ZrHfSe2Te2 in P2/m; rVV10; lowest optical phonon at the zone centre (negative if imaginary): 38.26 cm⁻¹
rhombohedral Sn₅Ge₄Si in No. 160; DFT (r2SCAN); lowest optical phonon at the zone centre (negative if imaginary): 30.72 cm⁻¹
triclinic C₄F₁₂P₂ in No. 2, at 1 GPa; rVV10; lowest optical phonon at the zone centre (negative if imaginary): 33.06 cm⁻¹
tetragonal calcium palladium nickel phosphide (CaPdNiP₂) in No. 119, +1.2% uniaxial strain along [001]; PET-OMat-S (machine-learned potential); lowest optical phonon at the zone centre (negative if imaginary): 87.51 cm⁻¹
epsilon1-Cu₃Ge in No. 59, -1% uniaxial strain along [001]; MACE-MPA-0 (machine-learned potential); lowest optical phonon at the zone centre (negative if imaginary): 83.93 cm⁻¹
tetragonal Y-Mo-Ru compound Y₃MoRu₄ in No. 123; DFT-PBEsol; lowest optical phonon at the zone centre (negative if imaginary): 57.24 cm⁻¹; resistivity from phonons at 300 K (in the basal plane): 18.48 μΩ cm; resistivity from phonons at 300 K (along c): 87.38 μΩ cm; electron-phonon coupling constant λ: 0.525; electrons' mean free path at 300 K: 9.987 nm
orthorhombic magnesium zinc telluride (MgZnTe₂) in No. 26, +2.4% biaxial strain in the (100) plane, other dimensions held; DFT-PBEsol; lowest optical phonon at the zone centre (negative if imaginary): 39.38 cm⁻¹; mean electronic relative permittivity: 7.091; long-wavelength refractive index (mean over directions): 2.663
rhombohedral CaMgAsCl in No. 166, at 6 GPa; r2SCAN+D3(BJ); lowest optical phonon at the zone centre (negative if imaginary): 95.45 cm⁻¹